Computed values

Li3AgIn4Se4S4 (R3m) / HSE06 / computed Eg (direct): 0.49 eV
La2NpRb2S6 (C2/m) / HSE06 / computed Eg (direct): 2.81 eV
As4Sr5 (Cmce) / r2SCAN+rVV10 / computed Eg (direct): 1.04 eV
Li2TiF6 (P42/mnm) / HSE06 / computed Eg (direct): 6.90 eV / volumetric mass density: 3.01 g/cc / E_hull (compound itself excluded from the hull): -33 meV/atom
Ag3La3Sb4 (I-43d) / HSE06 / computed Eg (direct): 0.93 eV / computed band gap with SOC: 0.67 eV / computed smallest direct gap including spin–orbit coupling (SOC): 0.81 eV
SrCa2VF8 (P2/m) / HSE06 / computed Eg (direct): 3.62 eV
AuFrPo (Pmma) / r2SCAN+rVV10 / computed Eg (direct): 1.27 eV / computed band gap with SOC: 0.98 eV / computed smallest direct gap including spin–orbit coupling (SOC): 1.00 eV
F8Na2U (I4/mmm) / HSE06 / computed Eg (direct): 4.67 eV / computed band gap with SOC: 4.47 eV / computed smallest direct gap including spin–orbit coupling (SOC): 4.53 eV
Se4TeTl4 (C2/m) / HSE06 / computed Eg (direct): 0.71 eV / computed band gap with SOC: 0.06 eV / computed smallest direct gap including spin–orbit coupling (SOC): 0.57 eV
CeLiO2 (P21/c) / HSE06 / computed Eg (direct): 2.91 eV
C4H6N2O (C2/c) / HSE06 / computed Eg (direct): 5.76 eV / computed band gap with SOC: 5.76 eV
Bi4Cu3La3 (I-43d) / HSE06 / computed Eg (direct): 0.59 eV / computed band gap with SOC: 0.25 eV
C4H20MnN4Te2 (C2/c) / HSE06 / computed Eg (direct): 2.39 eV / computed band gap with SOC: 2.27 eV
CmFeAsO (P4/nmm) / r2SCAN / computed Eg (direct): 0.34 eV
MgMnO3 (Pnma) / HSE06 / computed Eg (direct): 2.72 eV
Br2Hg3Se2 (C2/m), on the r2SCAN+rVV10 structure / G0W0 from HSE06 / computed Eg (direct): 3.07 eV [measured: band gap = 2.22 eV (direct)]
LaBiS3 (P21/m) / r2SCAN+rVV10 / computed Eg (direct): 1.57 eV / computed band gap with SOC: 1.13 eV
BeHg3Se4 (I-42m) / GW (G0W0 from HSE06) / computed Eg (direct): 1.06 eV / renormalisation factor Z at the valence-band maximum: 0.76 / Z(CBM): 0.78 / computed band gap with SOC: 0.97 eV / computed smallest direct gap including spin–orbit coupling (SOC): 0.97 eV
CaO4V2 (P1) / HSE06 / computed Eg (direct): 2.18 eV [measured: CaO4V2 (calcium ferrite type, Pnma): optical gap = 0.07 eV (polycrystal, optical conductivity)]
Ba3MoO6 (P21/c) / HSE06 / computed Eg (direct): 3.65 eV
Fr2FeF6 (I4/mmm) / HSE06 / computed Eg (direct): 2.14 eV / computed band gap with SOC: 2.14 eV
B2MnO6Sn2 (C2/m) / HSE06 / computed Eg (direct): 2.67 eV / computed band gap with SOC: 2.66 eV
NaP2S6Sm (P21/c) / revPBE (remark: 4f levels left out) / computed Eg (direct): 2.86 eV
Al2Ca5P6 (Pbam) / HSE06 / computed Eg (direct): 1.19 eV / computed band gap with SOC: 1.19 eV
N4P2Pb (Ama2) / HSE06 / computed Eg (direct): 4.64 eV
AsCuInO5 (P42/m) / r2SCAN+rVV10 / computed Eg (direct): 0.65 eV
CaF8Li2Zr (I-4) / r2SCAN / computed Eg (direct): 6.99 eV
CdSiP2 (I-42d) / HSE06 / computed Eg (direct): 2.02 eV / volumetric mass density: 3.96 g/cc / E_hull (compound itself excluded from the hull): -102 meV/atom [measured: smallest direct gap = 2.75 eV (chalcopyrite, 300 K, electroreflectance), density = 4 g/cm³ (chalcopyrite)]
C15H12N6O3Zn (P-1) / HSE06 / computed Eg (direct): 3.80 eV / computed band gap with SOC: 3.76 eV
Cs3MoS3 (C2/m) / HSE06 / computed Eg (direct): 1.89 eV / computed band gap with SOC: 1.76 eV
Cl6KP (F-43m) / HSE06 / computed Eg (direct): 2.41 eV / computed band gap with SOC: 2.39 eV
F6RaSi (F-43m) / HSE06 / computed Eg (direct): 9.64 eV